First-principles data

* PtSnTe (Pca2$_{1}$, #29): r2SCAN+rVV10 magnetic moment per formula unit 0.00 μB